First-principles data

Q: What does GGA-PBEsol give for ilmenite-type nickel titanate (remark: not the ground state)?
A: The unit cell volume (hexagonal axes, Z = 6) is 293.7 Å³.